{"compound": "SrAg3F6", "space_group": "Cmmm", "method": "DFT-r2SCAN", "ρ_calc [g cm⁻³]": 5.18, "E_compound − E_competing phases [meV per atom]": 57, "cohesive energy of the solid [eV per atom]": 3.65}
{"compound": "GaP", "system": "(V_P + O_P) complex", "method": "DFT-HSE06", "remark": "the host may rearrange around O_P–v_P(+2); O_P–v_P can rearrange into a lower defect", "μ_spin(q = +2) [μB]": 0}
{"compound": "AgGa5Zn4", "space_group": "No. 12", "method": "DFT-r2SCAN", "EFG tensor eigenvalue Vzz for Ag [×10²¹ V/m²]": 4.71, "EFG asymmetry (Ag)": 0.91}
{"compound": "AlSiS", "space_group": "R-3m", "system": "at 300 K", "method": "r2SCAN+rVV10", "median group velocity vg of the heat carriers in the direction of maximum thermal conductivity [km s⁻¹]": 2.8, "median phonon scattering time for heat-carrying modes in the direction of best heat conduction [ps]": 22}
{"compound": "Ba2O6PdPt", "space_group": "No. 164", "method": "r2SCAN with spin–orbit coupling", "magnitude of the valence-band spin splitting [meV]": 0.00, "coefficient α of the SOC-induced valence-band spin splitting [eV Å]": 0.00, "conduction-electron spin splitting [meV]": 0.00, "conduction band spin splitting parameter αc [eV Å]": 0.00}
{"compound": "Cu2MoO4", "space_group": "No. 70", "system": "O_i center", "method": "r2SCAN with HSE06 band edges", "remark": "further charges may be stable", "unpaired-spin count for q = -1": 1, "unpaired-spin count for q = -2": 0.00}
{"compound": "Br8HgNpTl2", "space_group": "No. 10", "method": "r2SCAN+U", "electron occupation of the 5f subshell per neptunium atom": 3.8, "band center ε_5f − E_VBM of occupied Np states [eV]": -1.28, "electron occupation of the 4p subshell per bromine atom": 5.3, "band center ε_4p − E_VBM of occupied Br states [eV]": -1.52}
{"compound": "Fr3FeBr5", "space_group": "Ibam", "method": "r2SCAN+U+rVV10", "convex hull distance ΔE_hull [meV per atom]": 14, "ρ_calc [g cm⁻³]": 5.21, "ΔEf with SOC [eV per atom]": -1.630}
{"compound": "FeTeTi", "space_group": "No. 216", "method": "DFT-r2SCAN", "remark": "signs depend on the cell's orientation", "ionic contribution to the electro-optic coefficient r41 [pm/V]": 1.20}
{"compound": "HfMg14Zn", "space_group": "No. 38", "method": "DFT-r2SCAN", "absolute value of eQV_zz/h at the zinc nucleus [MHz]": 17.3, "Zn NQR frequency ν_NQR (highest line) [MHz]": 5.19}
{"compound": "C18H32N4O4", "space_group": "No. 2", "method": "r2SCAN+rVV10 shifted to the HSE06 gap", "zero-frequency electronic refractive index": 1.58, "ion-clamped dielectric constant": 2.51, "RI at 589 nm": 1.60, "birefringence in the long-wavelength limit": 0.137, "589 nm birefringence": 0.146, "Abbe number": 56}
{"compound": "Ba3La2Nb2O15Ti2", "space_group": "No. 164", "system": "gap: HSE06", "method": "the Bethe-Salpeter equation (on r2SCAN's bands)", "Bethe-Salpeter binding energy Eb of the first singlet exciton [eV]": 0.673, "energy offset ΔE of the lowest optically bright exciton from the lowest singlet state [meV]": 58, "energy of the first non-dark singlet exciton relative to the lowest singlet [meV]": 58, "total oscillator strength density of the lowest-lying bright exciton [per nm³]": 0.12, "polarization-maximized oscillator strength of the lowest bright excitonic transition [per nm³]": 0.2, "energy of the lowest singlet exciton relative to the lowest triplet [meV]": 55.0}
{"compound": "InLaSn2", "space_group": "No. 123", "method": "DFT-r2SCAN", "total DOS at the Fermi energy calculated with SOC [per eV per atom]": 0.45}
{"compound": "MnNi8Y3", "space_group": "No. 160", "method": "DFT-r2SCAN", "d(log moment)/d(log volume)": 0.72, "hydrostatic bulk modulus [GPa]": 134}
{"compound": "B6EuNi12", "space_group": "No. 166", "method": "DFT-r2SCAN", "g(EF) [per eV per atom]": 0.54}
{"compound": "IrNiVW", "space_group": "No. 47", "method": "DFT-r2SCAN", "EFG tensor eigenvalue Vzz for Ni [×10²¹ V/m²]": -2.42, "EFG asymmetry (Ni)": 0.22, "absolute value of eQV_zz/h at the nickel nucleus [MHz]": 9.47, "Ni NQR frequency ν_NQR (highest line) [MHz]": 4.77}
{"compound": "BaNb2O11V2", "space_group": "No. 166", "method": "DFT-r2SCAN", "CBM effective mass [m₀]": 1.20}
{"compound": "a-Zr0.4Bi0.34Te0.26O1.83", "method": "r2SCAN+rVV10", "remark": "a learned potential made the glass", "harmonic specific heat at 500 K [J/g·K]": 0.377, "harmonic specific heat at 600 K [J/g·K]": 0.388}
{"compound": "Ca3YHf2As6", "space_group": "C2/m", "system": "neutral Ca vacancy (site 2 of 2), 36-atom cell, from the pure elements", "method": "PET-MAD-S 1.6 (machine-learned potential)", "ΔEf [eV]": 5.10}
{"compound": "(010) Cr9In7S24 surface", "space_group": "No. 8", "system": "In termination above 2 S, InCr2S4, 2 S, Cr and CrS, from the bulk band edges", "method": "DFT-HSE06", "surface ionisation energy [eV]": 6.12}
{"compound": "Br3ClV", "space_group": "No. 31", "system": "P = 1 GPa", "method": "rVV10", "lowest optical phonon frequency at Γ (imaginary shown as negative) [1/cm]": 28.65}
{"compound": "CrPd9Ag2", "space_group": "P4/mmm", "method": "PBEsol+DMFT", "remark": "not the ground state", "maximum PM-phase persistent d-shell moment [μB]": 4.206, "largest unscreened (instantaneous) d-shell local moment [μB]": 4.312}
{"compound": "O2Sr", "space_group": "No. 15", "method": "M06-SX", "remark": "doubtful: the differences between the cells may be largely numerical noise or rounding", "harmonic average of the effective mass of holes over crystal directions [m₀]": 1.579}
{"compound": "beta-InSe", "space_group": "P63/mmc", "method": "r2SCAN+rVV10", "average volume per atom [Å^3/atom]": 29.6}
{"compound": "CaRuGa", "space_group": "P4/nmm", "method": "DFT-r2SCAN", "ρλ along the worst axis [×10⁻¹⁶ Ω m²]": 29.9}
{"compound": "BP2Rb3", "space_group": "No. 15", "method": "r2SCAN+rVV10 shifted to the HSE06 gap", "zero-frequency electronic refractive index": 2.13, "ion-clamped dielectric constant": 4.54, "RI at 589 nm": 2.36, "birefringence in the long-wavelength limit": 0.569, "589 nm birefringence": 0.888, "direct-transition absorption onset at α = 1 × 10⁴ cm⁻¹ [eV]": 2.74}
{"compound": "Li2In2GeSe6", "space_group": "Cc", "method": "r2SCAN+rVV10 shifted to the HSE06 gap", "computed optical absorption onset relative to Eg [eV]": 0.58, "direct-transition absorption onset at α = 10 × 10⁴ cm⁻¹ [eV]": 3.34, "direct absorption coefficient at 589 nm [per μm]": 0.00, "η_max of an ideal 0.5 μm thick solar cell (direct transitions only) [%]": 7.8}
{"compound": "AgMgSb", "space_group": "No. 62", "method": "DFT-r2SCAN", "EFG tensor eigenvalue Vzz for Sb [×10²¹ V/m²]": 14.8, "EFG asymmetry (Sb)": 0.64, "absolute value of eQV_zz/h at the antimony nucleus [MHz]": 195, "Sb NQR frequency ν_NQR (highest line) [MHz]": 54.8}
{"compound": "TiPt2Zn2", "space_group": "C2/m", "system": "(001) surface, 13.3 Å film", "method": "DFT (LDA)", "remark": "doubtful: it includes the strain energy of another functional's geometry", "E_surf [J m⁻²]": 1.96}
{"compound": "Cl4FeRbTl", "space_group": "No. 2", "method": "r2SCAN+U+rVV10", "ΔHf [eV per atom]": -1.48}
{"compound": "AlBa2CuZn6", "space_group": "No. 166", "method": "DFT-r2SCAN", "mean Bader atomic volume of barium [Å³]": 28.5, "mean Bader atomic volume of copper [Å³]": 17.3, "mean Bader atomic volume of zinc [Å³]": 20.4, "mean Bader atomic volume of aluminum [Å³]": 20.6}
{"compound": "CuLi2Sn2", "space_group": "No. 141", "method": "DFT-r2SCAN", "absolute value of eQV_zz/h at the copper nucleus [MHz]": 1.74, "Cu NQR frequency ν_NQR (highest line) [MHz]": 0.872, "EFG tensor eigenvalue Vzz for Sn [×10²¹ V/m²]": -11.7, "EFG asymmetry (Sn)": 1}